crystal  symmetry  method  result
Ag2Mn3Cl8  No. 166  r2SCAN+U  valence-band separation Ev1 − Ev2 within the VBM spin channel 0.00 eV
trisodium orthoborate(0001) surface  No. 176  r2SCAN meta-GGA  valence band maximum below the vacuum level 4.80 eV